Simulation summary

K2PoI6 in I4/m was studied in PET-MAD-S 1.6 (machine-learned potential), where its cell volume equals 791.1 Å³ and its number of atoms in the cell equals 18.

Within SOGGA11, Rh2RuCuTa8 in I4/mmm is found to have a unit cell volume (24 atoms) of 409.3 Å³.

Hg2SeTe in P3m1 was studied in LDA, where its cell volume V (4 atoms) equals 123.1 Å³ and its volume per atom equals 30.78 Å³.

Cs2HgSe in Fm-3m was studied in WC, where its unit cell volume equals 602.4 Å³, its number of atoms in the cell equals 16 and its volume per atom equals 37.65 Å³.

Within SevenNet-0 (machine-learned potential), CuCo in P6_3/mmc is found to have a volume of the unit cell (4 atoms) of 45.73 Å³ and a volume per atom of 11.43 Å³.

Within PBEsol, SnPN3 in Amm2 is found to have a cell volume (Z = 2) of 137.6 Å³.

Y3Sc2AlN6 in Pmm2 was studied in r2SCAN, where its unit-cell volume equals 151.7 Å³ and its number of formula units Z equals 1.

Within r2SCAN, Fe2MnN in C222_1 is found to have a cell volume of 174.2 Å³ and a number of formula units Z of 4.

Within r2SCAN+rVV10, SnSe3 in P2 is found to have a unit cell volume of 1315 Å³ and a number of atoms in the cell of 48.

Within HSE06, InAu2PdNi in P3m1 is found to have a unit cell volume of 88.97 Å³ and a number of atoms in the cell of 5.

Within SevenNet-0 (machine-learned potential), CuSrO2 in Cmcm is found to have a cell volume V (16 atoms) of 220.9 Å³.

Within PBEsol, IrYSi3 in I4mm is found to have a unit-cell volume of 168.4 Å³ and a number of atoms in the cell of 10.

La6YSe8 in Fm-3m was studied in HSE06, where its conventional cell volume equals 1770 Å³ and its number of atoms in the cell equals 60.

Sr4Fe3Au6In13 in P-6m2 was studied in PBE, where its unit cell volume equals 627.6 Å³ and its number of formula units Z equals 1.

Within MACE-MPA-0+D3(BJ) (machine-learned potential), NiBeMg5O8 in Immm is found to have a unit cell volume (Z = 2) of 280.8 Å³.

Within r2SCAN, Ti4Zn3N7 in R3 is found to have a cell volume (hexagonal axes) of 504.0 Å³ and a number of atoms in the cell of 42.

Within r2SCAN, SnAu3CaGe in P-6m2 is found to have a unit cell volume (Z = 1) of 132.1 Å³.

Within r2SCAN+U, CrBiCa2O6 in Cmc2_1 is found to have a cell volume (Z = 4) of 581.2 Å³.

Within Stillinger-Weber (force field), ZnHg3S3Se in Pm is found to have a cell volume (8 atoms) of 196.3 Å³.

IrMgAs2Se6 in P2_1 was studied in r2SCAN+rVV10, where its unit cell volume equals 1721 Å³ and its number of atoms in the cell equals 80.

Within PET-MAD-S 1.6 (machine-learned potential), Mg4Cd4S4Te3Se in I4/mmm is found to have a unit cell volume of 730.3 Å³ and a number of formula units Z of 2.

vacancy-ordered double perovskite SnCs2I6 was studied in PBEsol, where its unit-cell volume equals 1543 Å³ and its number of formula units Z equals 4.

CrTi2Hf2C5 in R-3m was studied in PET-OMat-S (machine-learned potential), where its cell volume (hexagonal axes, 30 atoms) equals 324.2 Å³.

Cs2Na2OIBr in I4mm was studied in PBEsol, where its volume of the unit cell equals 446.4 Å³ and its number of formula units Z equals 2.